DFT results

## Ti5Si4 (100) on an InN (10-10) substrate
r2SCAN+rVV10 with HSE06 band edges results
remark: this method failed a lab check: a barrier's change between two metals on one substrate
Schottky barrier to the conduction band: -0.74 eV
Schottky barrier to the valence band: 1.42 eV